| Compound | Space group | Theory | Remark | Result |
|---|---|---|---|---|
| EuGa2Al2 | I4/mmm | DFT (r2SCAN) | - | magnetic moment 7.08 μB/formula unit |
| Ba11Ir4O24 | I41/a | DFT (r2SCAN) | - | magnetic moment 0.00 μB/formula unit |
| Li2Sn(OH)6 | P21/c | hybrid DFT (HSE06) | - | total magnetic moment 0.00 μB/formula unit |
| Cs2K4Mn2O7 | Pc | PBE+U | - | magnetic moment 0.00 μB per formula unit |
| CaPdNpO6 | P-31c | DFT (r2SCAN) | - | total magnetic moment 1.00 μB per formula unit |
| AuGeTe | Pca21 | DFT (r2SCAN) | - | net magnetic moment 0.00 μB/formula unit |
| ThGd | Pm-3m | LDA+SOC | not the ground state | magnetic moment 7.06 μB/formula unit |
| HfZr3C2 | P-3m1 | DFT (r2SCAN) | - | total spin moment 0.00 μB per formula unit |
| NaMgCl3 | R-3 | r2SCAN0 | - | M_tot per f.u. 0.00 Bohr magnetons |
| Sr7Ru3O13 | Pbam | DFT (r2SCAN) | the magnetic order is undecided | total spin moment per formula unit 6.00 μB |
| γ′-Ni4N | - | DFT (PBEsol) | - | magnetic moment 1.4 μB/formula unit |
| Hg2CrAl3O8 | R-3m | MS-B86bl | another spin order may be lower | total magnetic moment 3.00 μB/formula unit |
| W3Mn | Cmmm | PBEsol+SOC | another spin order may be lower | net magnetisation 1.62 μB per formula unit |
| LuMgFe4Si4 | P4/mmm | DFT (r2SCAN) | - | net magnetisation 8.96 μB per formula unit |
| Sn8Si17O32S18 | R-3m | r2SCAN+rVV10 | - | net moment per formula unit 0.00 μB |
| Y2Co3P4 | Ibam | DFT (PBE) | another spin order may be lower | net magnetic moment 1.42 μB per formula unit |
| BaPbBr4 | P21/m | r2SCAN+rVV10 | - | total spin moment 0.00 μB per formula unit |
| Rb2PbPdF6 | Fm-3m | DFT (r2SCAN) | - | magnetic moment 0.00 μB per formula unit |
| Co5Rh | Pmm2 | optB88-vdW | another spin order may be lower | magnetic moment 8.73 μB per formula unit |
| Ca2FeIrO6 double perovskite | - | r2SCANh | the magnetic order is undecided | net magnetic moment 0.00 μB per formula unit |
| Sr2ReTcO6 | R-3 | DFT (r2SCAN) | - | total magnetic moment per formula unit 0.00 μB |
| NpRh4Zn3 | P4/mmm | DFT (r2SCAN) | - | net moment per formula unit 2.71 μB |
| Mg2VO3 | Immm | WC | - | magnetic moment 0.00 μB per formula unit |
| FeBiO3 | R3c | PW91 | not the ground state | total magnetic moment 3.16 μB per formula unit |
| Li2MgGe2Te4 | R-3m | r2SCAN+rVV10 | - | total magnetic moment 0.00 μB per formula unit |
| MgNi2O3 | C2/c | DFT (PBEsol) | not the ground state | magnetic moment per formula unit 3.39 μB |
| Fe2RhPt4Cu | P4mm | DFT (r2SCAN) | - | net magnetic moment 8.87 μB per formula unit |
| BaLaBr5 | P21/m | r2SCAN+rVV10 | - | magnetic moment per formula unit 0.00 μB |
| Mg6AgZn3 | P63mc | DFT (r2SCAN) | - | total magnetic moment 0.00 μB/formula unit |
| ZrCo2Si2 | I4/mmm | DFT (r2SCAN) | - | magnetic moment per formula unit 0.00 μB |
| K2CdGeO4 | I-4 | DFT (r2SCAN) | - | magnetic moment 0.00 μB per formula unit |
| KPo4Te3 | Pm-3m | r2SCAN+rVV10 | - | total magnetic moment 0.00 μB/formula unit |